{"compound": "hexagonal WCrN₂", "space_group": "P6₃/mmc", "method": "GGA-PBEsol", "remark": "doubtful", "volume of the conventional unit cell (Z = 2) [Å³]": 72.72}